We ran r2SCAN+rVV10 on Ba6Ge2NF [Fm-3m] and found that its unit cell volume (40 atoms) is 1258 Å³.
We ran r²SCAN on AgGa2BiTe2 [I-4m2] and found that its unit cell volume (Z = 2) is 375.6 Å³.
We ran HSE06 on La2O2Te [I4/mmm] and found that its unit cell volume (Z = 2) is 223.0 Å³.
When ZnFeSnF6 [C2] is calculated with r2SCAN+U, the unit cell volume is 259.0 Å³ and the number of atoms in the cell is 18.